DFT results

r²SCAN+U predicts that the (010) orthorhombic FeGaO₃ surface in Pna2₁ (terminated by O over half a layer of O and Fe) has a shift of the outer O atoms toward the vacuum, relative to the slab midplane of 0.06 Å.
r²SCAN+rVV10 gives the (010) Y₆Bi₅Se surface in C2/m (terminated by Y₂Bi₂ over Y₂BiSe) a shift of the outer Y atoms toward the vacuum, relative to the slab midplane of -0.28 Å and a shift of the outer Bi atoms toward the vacuum, relative to the slab midplane of 0.23 Å.
r²SCAN+rVV10 predicts that the (201) ordered LaSe₀.₇₅S₀.₂₅ surface in Cmmm (terminated by La over La₂Se₃S) has a shift of the outer La atoms toward the vacuum, relative to the slab midplane of -0.24 Å.
r2SCAN predicts that the (100) Ba₂Ca₂Ni₃C₅ surface in C2/m (terminated by Ca over C) has a shift of the outer Ca atoms toward the vacuum, relative to the slab midplane of -0.45 Å.
r2SCAN predicts that the (10-11) surface of Y10IrAl3 in P63/mmc (ending in half a plane of Y over Y and 2 Al) has a shift of the outer Y atoms toward the vacuum, relative to the slab midplane of 0.11 Å.
r2SCAN predicts that the (001) Ca₃CrN₃ surface in Cmcm (terminated by Ca₃CrN₃ over Ca₃CrN₃) has a shift of the outer Ca atoms toward the vacuum, relative to the slab midplane of -0.01 Å, a shift of the outer Cr atoms toward the vacuum, relative to the slab midplane of -0.05 Å and a shift of the outer N atoms toward the vacuum, relative to the slab midplane of -0.07 Å.
r2SCAN gives the (101̄0) EuAuAs surface in P6₃/mmc (terminated by AuAs over 2 Eu) a shift of the outer Au atoms toward the vacuum, relative to the slab midplane of 0.01 Å and a shift of the outer As atoms toward the vacuum, relative to the slab midplane of -0.17 Å.
r2SCAN predicts that the (111) surface of Dy2O3 in Ia-3 (ending in 3 O over 3 O and 3 O) has a shift of the outer O atoms toward the vacuum, relative to the slab midplane of -0.08 Å.